DFT results

r²SCAN run on Au2ZnSn2 [P21/m] finished: unscreened Drude plasma frequency ħω_p = 6.71 eV, minimum unscreened plasma energy over polarizations = 5.94 eV, lowest plasmon energy = 11.80 eV, −ε′/ε″ (633 nm) = 1.4, percentage of solar radiation absorbed by an opaque slab = 19 %, luminous transmittance of a 10 nm thick film = 20 %
r²SCAN run on rhombohedral La3Pt2 [#148] finished: unscreened Drude plasma frequency ħω_p = 2.11 eV, lowest plasmon energy = 11.49 eV, −ε′/ε″ (633 nm) = 0.64, percentage of solar radiation absorbed by an opaque slab = 39 %, luminous transmittance of a 10 nm thick film = 37 %, hyperbolic bandwidth = 0.00 eV
r²SCAN run on orthorhombic TiCuAl [#63] finished: unscreened Drude plasma frequency ħω_p = 3.83 eV, minimum unscreened plasma energy over polarizations = 3.03 eV, lowest plasmon energy = 16.06 eV, percentage of solar radiation absorbed by an opaque slab = 45 %, luminous transmittance of a 10 nm thick film = 25 %, hyperbolic bandwidth = 0.00 eV
r²SCAN run on SrTaTeO6 [P-31c] finished: unscreened Drude plasma frequency ħω_p = 1.49 eV, minimum unscreened plasma energy over polarizations = 0.36 eV, lowest plasmon energy = 0.77 eV, onset of interband transitions = 2.26 eV, width Δ(ħω) of the transparency band above the plasmon = 1.48 eV, percentage of solar radiation absorbed by an opaque slab = 83 %
r²SCAN run on cubic Nb2Co6B [#225] finished: unscreened Drude plasma frequency ħω_p = 2.42 eV, lowest plasmon energy = 12.22 eV, percentage of solar radiation absorbed by an opaque slab = 39 %, luminous transmittance of a 10 nm thick film = 9 %, mean imaginary part of the interband dielectric function from 800 to 2500 nm = 38
r²SCAN run on monoclinic Y6AgSe5 [#12] finished: unscreened Drude plasma frequency ħω_p = 2.49 eV, minimum unscreened plasma energy over polarizations = 2.19 eV, lowest plasmon energy = 14.90 eV, −ε′/ε″ (633 nm) = 0.69, percentage of solar radiation absorbed by an opaque slab = 47 %, luminous transmittance of a 10 nm thick film = 53 %
r²SCAN run on Y2RhIrGa4 [Amm2] finished: unscreened Drude plasma frequency ħω_p = 4.58 eV, minimum unscreened plasma energy over polarizations = 4.16 eV, lowest plasmon energy = 14.75 eV, −ε′/ε″ (633 nm) = 0.06, percentage of solar radiation absorbed by an opaque slab = 43 %, luminous transmittance of a 10 nm thick film = 31 %
r²SCAN run on tetragonal U2SnN2 [#139] finished: unscreened Drude plasma frequency ħω_p = 2.95 eV, minimum unscreened plasma energy over polarizations = 1.09 eV, lowest plasmon energy = 16.03 eV, percentage of solar radiation absorbed by an opaque slab = 54 %, luminous transmittance of a 10 nm thick film = 28 %, hyperbolic bandwidth = 0.14 eV